1. CrIr2Rh in I-4m2, #119: r²SCAN (remark: another spin order may be lower) magnetic moment 1.79 μB/formula unit
2. C12H20CoN2O12 in P-1: r2SCAN+U+rVV10 magnetic moment 0.00 μB/formula unit
3. V5F12 in P2: r2SCAN+rVV10 (remark: the magnetic order is undecided) magnetic moment 2.98 μB/formula unit
4. Sc2MnGe2 in P4/mbm: HISS (remark: not the ground state) magnetic moment 4.34 μB/formula unit